DFT results

Calculations on O3SiZn ilmenite with DFT (r2SCAN) yield a rms displacement at 298 K (Zn, c) of 0.079 Å, a rms displacement at 298 K (Zn, perpendicular to c) of 0.070 Å, a rms displacement at 298 K (Si, c) of 0.061 Å, a rms displacement at 298 K (Si, perpendicular to c) of 0.054 Å, a rms displacement at 298 K (O, c) of 0.071 Å and a rms displacement at 298 K (O, perpendicular to c) of 0.063 Å.
With DFT (r2SCAN), we obtain for BaFPt (R-3m, rhombohedral) a rms displacement at 298 K (Ba, c) of 0.099 Å, a rms displacement at 298 K (Ba, perpendicular to c) of 0.099 Å, a rms displacement at 298 K (Pt, c) of 0.099 Å, a rms displacement at 298 K (Pt, perpendicular to c) of 0.081 Å, a rms displacement at 298 K (F, c) of 0.118 Å and a rms displacement at 298 K (F, perpendicular to c) of 0.132 Å.
With r2SCAN+rVV10, we obtain for GaGeSb (P-3m1, trigonal) a rms displacement at 298 K (Ga, c) of 0.110 Å, a rms displacement at 298 K (Ga, perpendicular to c) of 0.121 Å, a rms displacement at 298 K (Ge, c) of 0.109 Å, a rms displacement at 298 K (Ge, perpendicular to c) of 0.103 Å, a rms displacement at 298 K (Sb, c) of 0.108 Å and a rms displacement at 298 K (Sb, perpendicular to c) of 0.112 Å.
With r2SCAN+U, we obtain for Mn3Cr3O8 (C2/m) a rms displacement at 298 K (Mn, a) of 0.070 Å, a rms displacement at 298 K (Mn, b) of 0.071 Å, a rms displacement at 298 K (Mn, c) of 0.068 Å, a rms displacement at 298 K (Cr, a) of 0.061 Å, a rms displacement at 298 K (Cr, b) of 0.061 Å and a rms displacement at 298 K (Cr, c) of 0.060 Å.
Calculations on In2NiY (Cmcm, orthorhombic) with DFT (r2SCAN) yield a rms displacement at 298 K (In, a) of 0.087 Å, a rms displacement at 298 K (In, b) of 0.089 Å and a rms displacement at 298 K (In, c) of 0.079 Å.
Calculations on La4O4SeS2 (Amm2) with DFT (r2SCAN) yield a rms displacement at 298 K (Se, a) of 0.110 Å, a rms displacement at 298 K (Se, b) of 0.092 Å, a rms displacement at 298 K (Se, c) of 0.089 Å, a rms displacement at 298 K (S, a) of 0.129 Å, a rms displacement at 298 K (S, b) of 0.093 Å and a rms displacement at 298 K (S, c) of 0.097 Å.
Calculations on Sr6CdZr(BO3)6 (R-3) with DFT (r2SCAN) yield a rms displacement at 298 K (Sr, c) of 0.090 Å, a rms displacement at 298 K (Sr, perpendicular to c) of 0.093 Å, a rms displacement at 298 K (Cd, c) of 0.081 Å, a rms displacement at 298 K (Cd, perpendicular to c) of 0.086 Å, a rms displacement at 298 K (Zr, c) of 0.064 Å and a rms displacement at 298 K (Zr, perpendicular to c) of 0.071 Å.
With DFT (r2SCAN), we obtain for BaNpO4(OH)·H2O (P-1, triclinic) a rms displacement at 298 K (O, a) of 0.128 Å, a rms displacement at 298 K (O, b) of 0.128 Å, a rms displacement at 298 K (O, c) of 0.126 Å, a rms displacement at 298 K (H, a) of 0.223 Å, a rms displacement at 298 K (H, b) of 0.192 Å and a rms displacement at 298 K (H, c) of 0.201 Å.